HSE06 hybrid DFT run on Ag2GeS2Se (Cmc21), (110) surface, 6.0 Å film finished: surface EA = 3.7 eV
HSE06 hybrid DFT run on triclinic CdAuF5 (#2), (001)-plane biaxial strain: -2.25% finished: lattice constant a = 4.109 Å, b = 5.169 Å, c lattice constant = 5.993 Å, calculated density = 5.615 g/cm³, mean nearest-neighbour (NN) spacing = 1.957 Å, distance from gold to the closest atom in its first coordination shell = 1.916 Å